First-principles data

## α-quartz silicon(IV) oxide in P3₂21, No. 154, copper interstitial complexed with a boron dopant on a silicon site
r2SCAN results
binding energy (positive if they attract) (B_Si(0) + Cu_i(+1) → B_Si–Cu_i(+1)): 2.23 eV
binding energy (positive if they attract) (B_Si(-1) + Cu_i(+1) → B_Si–Cu_i(0)): 1.52 eV

## hexagonal boron nitride, carbon dopant on a boron site complexed with a carbon dopant on a boron site
HSE06 results
binding energy (positive if they attract) (C_B(+1) + C_B(+1) → C_B–C_B(+2)): -1.48 eV
binding energy (positive if they attract) (C_B(0) + C_B(+1) → C_B–C_B(+1)): 0.07 eV
binding energy (positive if they attract) (C_B(0) + C_B(0) → C_B–C_B(0)): -0.09 eV
binding energy (positive if they attract) (C_B(-1) + C_B(0) → C_B–C_B(-1)): 0.05 eV

## sapphire (aluminum(III) oxide), oxygen vacancy defect complexed with a germanium dopant on an aluminum site
HSE06 results
remark: Ge_Al–v_O(-3) can rearrange into a lower defect; Ge_Al–v_O can rearrange into a lower defect; some electrons of Ge_Al(-3) may be the host's own
binding energy (positive if they attract) (Ge_Al(-3) + v_O(0) → Ge_Al–v_O(-3)): 3.35 eV

## zincite (zinc monoxide), silicon dopant on a zinc site complexed with a gallium dopant on a zinc site
HSE06 results
binding energy (positive if they attract) (Ga_Zn(+1) + Si_Zn(+2) → Ga_Zn–Si_Zn(+3)): -1.10 eV

## 4H-carborundum, fluorine dopant on a carbon site complexed with an arsenic dopant on a silicon site
HSE06 results
binding energy (positive if they attract) (Fermi level at the valence band's top): -1.23 eV
binding energy (positive if they attract) (Fermi level at mid-gap): 0.99 eV
binding energy (positive if they attract) (Fermi level at the conduction band's bottom): 2.46 eV
binding energy (positive if they attract) (between neutral defects): 2.58 eV

## diamond cubic elemental silicon, chlorine interstitial complexed with selenium at a substitutional site
HSE06 results
binding energy (positive if they attract) (Se_Si(0) + Cl_i(+1) → Se_Si–Cl_i(+1)): 1.57 eV
binding energy (positive if they attract) (Se_Si(0) + Cl_i(0) → Se_Si–Cl_i(0)): 1.57 eV

## β-gallium sesquioxide, carbon dopant on an oxygen site complexed with a beryllium dopant on a gallium site
r2SCAN results
remark: Be_Ga–C_O(+5) has rearranged away from the named sites; Be_Ga–C_O(+5) may not be converged
binding energy (positive if they attract) (Be_Ga(+1) + C_O(+4) → Be_Ga–C_O(+5)): 4.48 eV

## zinc blende indium monophosphide in F-43m, No. 216, phosphorus–indium divacancy
HSE06 results
remark: v_In can rearrange into a lower defect
binding energy (positive if they attract) (Fermi level at mid-gap): 2.35 eV
binding energy (positive if they attract) (Fermi level at the conduction band's bottom): 1.50 eV